First-principles data

According to PBEsol+DMFT, MnWB4 (P21/m) has a Sommerfeld coefficient γ of 10.176 mJ/(mol K²).
At the r2SCAN level, lanthanum selenite (La2(SeO3)3) (Pnma, No. 62) shows a 50 K vibrational entropy of 32 J/(mol K), a 100 K vibrational entropy of 105 J/(mol K), a 200 K vibrational entropy of 234 J/(mol K), a 298 K vibrational entropy of 335 J/(mol K), a 600 K vibrational entropy of 545 J/(mol K) and a 1000 K vibrational entropy of 714 J/(mol K).
At the r2SCAN+U level, Zn2Cr2O7 (C2/c, No. 15) shows a 50 K vibrational entropy of 22 J/(mol K), a 100 K vibrational entropy of 68 J/(mol K), a 200 K vibrational entropy of 161 J/(mol K), a 298 K vibrational entropy of 238 J/(mol K), a 600 K vibrational entropy of 400 J/(mol K) and a 1000 K vibrational entropy of 534 J/(mol K).
According to r2SCAN, Sr2RhInN (P4/mmm) has a distance to the convex hull of 111 meV per atom, a cohesive energy of 3.78 eV per atom, a DOS at EF of 0.65 per eV per atom, a Sommerfeld parameter γ from the bare DOS at EF of 7.70 mJ/(mol K²) and a mass density of 5.80 g/cc.
At the r2SCAN+rVV10 level, SrLa2Sb2 (P4/mbm, No. 127) shows a distance to the convex hull of 42 meV per atom, a cohesive energy of 4.43 eV per atom, a DOS at EF of 0.31 per eV per atom, a Sommerfeld parameter γ from the bare DOS at EF of 3.70 mJ/(mol K²), a mass density of 6.01 g/cc and a formation enthalpy with spin-orbit coupling of -1.237 eV per atom.
According to r2SCAN, YCuF6 (R-3, No. 148) has a heat capacity at constant volume (50 K) of 35.2 J/(mol K), a heat capacity at constant volume (100 K) of 83.2 J/(mol K), a heat capacity at constant volume (200 K) of 141.6 J/(mol K), a heat capacity at constant volume (298 K) of 168.0 J/(mol K), a heat capacity at constant volume (600 K) of 190.4 J/(mol K) and a heat capacity at constant volume (1000 K) of 196.0 J/(mol K).
According to r2SCAN, SrCu(TeO3)2 (C2/c) has a 50 K vibrational entropy of 30 J/(mol K), a 100 K vibrational entropy of 86 J/(mol K), a 200 K vibrational entropy of 181 J/(mol K), a 298 K vibrational entropy of 255 J/(mol K), a 600 K vibrational entropy of 407 J/(mol K) and a 1000 K vibrational entropy of 529 J/(mol K).
According to r2SCAN, Pd4Pt2In (C2/m) has a distance to the convex hull of 0.0 meV per atom, a cohesive energy of 4.61 eV per atom, a DOS at EF of 0.81 per eV per atom, a Sommerfeld parameter γ from the bare DOS at EF of 13.37 mJ/(mol K²), a mass density of 14.19 g/cc and a formation enthalpy with spin-orbit coupling of -0.302 eV per atom.